Calculated properties

With r2SCAN, we obtain for In3Rh in P42/mnm a volume of the conventional unit cell (16 atoms) of 355.0 Å³.
Calculations on RhCu in P4mm with HSE06 yield a volume of the conventional unit cell (Z = 3) of 77.16 Å³.
With r2SCAN, we obtain for Cr2MnB3 in Cmcm a volume of the conventional unit cell (24 atoms) of 199.9 Å³.
With r2SCAN, we obtain for BeSi3As2 in Cmc21 a volume of the conventional unit cell of 464.9 Å³ and a number of atoms in the cell of 24.